Computed values

Q: What does r²SCAN+rVV10 with HSE06 band edges give for the F-43m AlP(111)A/Fm-3m Mg2Ge(111) interface?
A: The valence band discontinuity ΔE_v (positive if higher in AlP) is -1.15 eV and the conduction band discontinuity ΔE_c (positive if higher in AlP) is 0.69 eV.

Task: estimate the r²SCAN result for MgCd2O3 (space group P-3m1).
Answer: m_e* in the ab plane 0.22 m_e and electron effective mass m_e* along the c direction 0.21 m_e

Q: What does r²SCAN give for NbRh2Zn (space group I4/mmm)?
A: The bulk modulus B_0 is 226 GPa.

Task: estimate the r²SCAN+SOC result for ScBr3 (scandium tribromide) (space group C2/m).
Answer: valence-band spin splitting 0.00 meV, spin-splitting parameter α of the valence band 0.00 eV Å, conduction-band spin splitting Δ_c 0.00 meV and conduction band spin splitting parameter α_c 0.00 eV Å

Q: What does TASK give for C3H5NTe2 (space group P-1) (remark: doubtful)?
A: The average electron effective mass is 1.45 m_e.

Task: estimate the r²SCAN result for BaSrMgP2 (space group Cmc2_1).
Answer: refractive index n_a (E ∥ a) 2.743, n (E ∥ b) 2.661 and refractive index n_c (E ∥ c) 2.737

Task: estimate the r²SCAN result for Cu3AuF8 (space group P-1).
Answer: ΔE to next VB (same spin) 0.51 eV

Task: estimate the r²SCAN result for Mn3Pd4Ge (space group I4/mmm).
Answer: ε_2 at 0.5 eV excluding the intraband (Drude) term 35, ε_2 at 0.75 eV excluding the intraband (Drude) term 45, ε_2 at 1 eV excluding the intraband (Drude) term 39, ε_2 at 1.25 eV excluding the intraband (Drude) term 40, ε_2 at 1.5 eV excluding the intraband (Drude) term 30 and ε_2 at 2 eV excluding the intraband (Drude) term 22

Q: What does r²SCAN give for MgCo4Ge6 (space group I-42m)?
A: The ratio of absorption cross-section to particle volume for a small sphere suspended in water at wavelengths of 400 to 700 nm is 8.8 μm²/μm³ and the ratio of absorption cross-section to particle volume for a small sphere suspended in water at wavelengths of 700 to 1350 nm is 4.3 μm²/μm³.

Task: estimate the a learned potential, in random cells that it relaxed and DFT didn't result for Ir4Si3As (space group Pm) (pair: As Si).
Answer: ordering energy from a machine-learning potential, with cells relaxed by the potential rather than by DFT -2 meV per atom

Task: estimate the r²SCAN result for Ca2Pd15Ag2 (space group R-3m).
Answer: average QTAIM atomic volume of Ca 13.8 Å3, average QTAIM atomic volume of Pd 17.5 Å3 and average QTAIM atomic volume of Ag 16.9 Å3

Q: What does OFR2 give for ZrIrAs (space group P4/nmm)?
A: The DOS within ~0.2 eV of E_F is 0.643 states/eV per atom.

Task: estimate the r²SCAN+SOC result for C10H9N3OS (space group P-1).
Answer: r²SCAN energy gap with spin-orbit interaction 2.87 eV

Task: estimate the r²SCAN result for SrPd2GeSi (space group I4mm).
Answer: nearest-neighbour Pd–Si distance 2.46 Å, nearest-neighbour Pd–Ge distance 2.55 Å and nearest-neighbour Sr–Pd distance 3.30 Å

Task: estimate the r²SCAN+U result for Sr2NiRhO6 (space group P21/c).
Answer: density-of-states mass of conduction electrons 8.3 m_e, effective conduction band density of states (300 K) 6e+20 per cm³, E(next same-spin CB) − E(lowest CB) 0.00 eV, m_h* 3.9 m_e, density of states effective mass of holes 7.9 m_e and effective DOS N_v (T = 300 K) 5.6e+20 per cm³

Task: estimate the r²SCAN+rVV10 shifted to the HSE06 gap result for SOBr2 (space group Pca21).
Answer: refractive index for 589 nm light polarised parallel to the a-axis 2.23, refractive index n_b at 589 nm 1.88 and c-axis refractive index at 589 nm 2.26